Calculated properties

Q: What does r²SCAN give for the fluorine interstitial adjacent to the fluorine interstitial (F_{i}–F_{i}) in wurtzite GaN (P63mc) (remark: the host may rearrange around F_i–F_i(+1); F_i can rearrange into a lower defect)?
A: The E_bind for (F_{i}-F_{i})• formed from F_{i}× + F_{i}• (positive = bound) is 3.39 eV.

Q: What does r²SCAN with spin–orbit coupling give for conduction electrons in chalcopyrite GaAlP2?
A: The S at carrier concentration 1e+18 cm⁻³ and T = 300 K is -498 μV/K, the S at carrier concentration 1e+19 cm⁻³ and T = 300 K is -302 μV/K, the S at carrier concentration 1e+20 cm⁻³ and T = 300 K is -126 μV/K and the S at carrier concentration 1e+21 cm⁻³ and T = 300 K is -37 μV/K.

Q: What does GGA-PBEsol give for rhombohedral Sn5SeTe4 (R-3m)?
A: The mean atomic volume is 30 Å³ per atom.

Q: What does HSE give for HfNbCu (P4/nmm) (on the lattice of HfMoCu)?
A: The calculated energy band gap is 0.0 eV.

Task: estimate the r²SCAN+rVV10 result for monoclinic C4H10CdCl4F6N2 (C2/c).
Answer: elastic constant C46 -1.2 GPa

Task: estimate the HSE result for orthorhombic CaAu (Cmcm).
Answer: lowest ω_opt(Γ) (< 0 if imaginary) 59.99 cm-1

Task: estimate the r²SCAN+rVV10 result for K2NpPuS4 (P2/m).
Answer: ⟨q_Bader⟩(K) 0.80 e, ⟨q_Bader⟩(Np) 1.89 e, ⟨q_Bader⟩(Pu) 1.80 e and ⟨q_Bader⟩(S) -1.33 e

Q: What does r²SCAN give for the (0001) surface plane of rhombohedral Ca4Ag3Sn (R-3m) (Ca termination above Sn)?
A: The work function φ is 2.2 eV.

Task: estimate the HSE result for Mg2CuGaSe4 (Ama2).
Answer: energy difference ΔE with respect to the I-42m ordered configuration 27.80 meV atom⁻¹

Task: estimate the r²SCAN+rVV10 result for orthorhombic C7H6BrNO (P212121).
Answer: energy above the convex hull 398 meV atom⁻¹, crystal binding energy relative to isolated atoms 4.85 eV per atom and ρ_calc 1.96 g cm⁻³

Q: What does HSE give for aluminum substituting for germanium adjacent to nitrogen substituting for oxygen (Al_{Ge}–N_{O}) in α-quartz GeO2 (remark: Al_Ge–N_O(+2) has rearranged away from the named sites; the host may rearrange around Al_Ge–N_O(+2); the host may rearrange around N_O(+2))?
A: The E_bind for Fermi level at the host's own trapped hole's level (positive = bound) is 1.66 eV.

Task: estimate the r²SCAN result for monoclinic Cu3Ag (P21/m).
Answer: unscreened free-carrier plasma energy ħω_p 8.75 eV, lowest bare plasma energy over all polarisations 8.56 eV, plasmonic figure of merit −ε′/ε″ at 633 nm 1.7, solar energy absorption of an opaque layer 18 %, T_lum (film thickness 10 nm) 44 % and width of the hyperbolic frequency range 0.00 eV